First-principles data

Co-Ni-Ir compound Co2NiIr (space group Cmcm, #63), (001)-oriented surface / r²SCAN / r²SCAN adsorption energy E_ads of molecularly adsorbed CH4: -0.07 eV